First-principles data

rhombohedral AgBiSe₂ in R3̄m, no. 166, conduction-band electrons by r2SCAN + spin-orbit coupling (remark: The undoped crystal's own electrons and holes change the coefficient by 10 μV/K or more up to 10¹⁸ per cm³ at 300 K, up to 10¹⁹ at 600 K and up to 10²⁰ at 900 K, and the second set's often at heavier doping and lower temperature too. Those values, of which some even have their sign reversed, hang on the gap, and on giving electrons and holes the same relaxation time. r2SCAN usually makes a gap too narrow. HSE06 gives these bands a gap of 0.38 eV) -> Seebeck coefficient at 300 K and a carrier concentration of 1e+18 cm⁻³ -342 μV/K, Seebeck coefficient at 300 K and a carrier concentration of 1e+19 cm⁻³ -207 μV/K, Seebeck coefficient at 300 K and a carrier concentration of 1e+20 cm⁻³ -80 μV/K, Seebeck coefficient at 300 K and a carrier concentration of 1e+21 cm⁻³ -36 μV/K
CaRh2O4 in Pnma, holes by r2SCAN + spin-orbit coupling (remark: The undoped crystal's own electrons and holes change the coefficient by 10 μV/K or more up to 10¹⁹ per cm³ at 900 K, and the second set's often at heavier doping and lower temperature too. Those values, of which some even have their sign reversed, hang on the gap, and on giving electrons and holes the same relaxation time. r2SCAN usually makes a gap too narrow. HSE06 gives these bands a gap of 2.76 eV; The holes are so heavy that they may hop rather than move in bands, which the calculation assumes) -> Seebeck coefficient at 300 K and a carrier concentration of 1e+18 cm⁻³ 757 μV/K, Seebeck coefficient at 300 K and a carrier concentration of 1e+19 cm⁻³ 558 μV/K, Seebeck coefficient at 300 K and a carrier concentration of 1e+20 cm⁻³ 361 μV/K, Seebeck coefficient at 300 K and a carrier concentration of 1e+21 cm⁻³ 177 μV/K